Task: estimate the HSE06 result for Sr3ZrTi2O9 (P-3m1).
Answer: computed band gap 3.73 eV

Task: estimate the HSE06 result for C12H19N3O5 (C2).
Answer: computed band gap 4.83 eV

Q: What does HSE06 give for Al3 Ti4 (P6/mmm) (+1% uniaxial strain along [11-20])?
A: The computed band gap is 0.00 eV.

Q: What does r²SCAN give for Fe1 Ge2 Ni9 (P4/mmm)?
A: The computed band gap is 0.00 eV.